Task: estimate the r2SCAN+rVV10 result for LaAcN2 (Cm).
Answer: net magnetic moment per formula unit 0.00 μB

Task: estimate the r2SCAN+rVV10 result for Zn2TeS (P3m1).
Answer: net magnetic moment per formula unit 0.00 μB